Computed values

Compound & Functional & Conduction-band effective mass [m0] \\
\hline
mitscherlichite (K$_2$CuCl$_4$·2H$_2$O) & DFT-r2SCAN & 40.00 \\